DFT results

r²SCAN run on LiY2GaO (P4/mmm) finished: shear modulus = 65 GPa, Young's modulus = 156 GPa
r²SCAN run on BaAlF5 (P2_12_12_1, #19) finished: shear modulus = 28 GPa, Young's modulus = 70 GPa
r²SCAN run on HfZrO (P2_1/c, #14) finished: shear modulus = 105 GPa, Young's modulus = 263 GPa, Poisson ratio = 0.25, density = 10.2 g/cm³, hydrostatic bulk modulus = 177 GPa, universal anisotropy index = 0.03
r²SCAN+rVV10 run on C7H5LaO7S (P-1) finished: shear modulus = 15.5 GPa, Young's modulus = 41.6 GPa, Poisson ratio = 0.34, density = 2.70 g/cm³, hydrostatic bulk modulus = 34.5 GPa, universal anisotropy index = 3.8
r²SCAN run on Sr2La2O5 (Cmce, #64) finished: shear modulus = 47.1 GPa, Young's modulus = 124 GPa, Poisson ratio = 0.31, density = 6.17 g/cm³, hydrostatic bulk modulus = 109 GPa, universal anisotropy index = 1.3
r²SCAN run on MgAu4Zn2Al (R-3m, #166) finished: shear modulus = 23.4 GPa, Young's modulus = 65.8 GPa, Poisson ratio = 0.41, density = 12.5 g/cm³, hydrostatic bulk modulus = 119 GPa, universal anisotropy index = 6.7
r²SCAN+rVV10 run on PdSnAs (P2_1/c, #14) finished: shear modulus = 40 GPa, Young's modulus = 107 GPa
r²SCAN run on BaAu4Zn6 (P-6m2, #187) finished: shear modulus = 18.9 GPa, Young's modulus = 53.0 GPa, Poisson ratio = 0.40, density = 10.6 g/cm³, hydrostatic bulk modulus = 89.3 GPa, universal anisotropy index = 0.24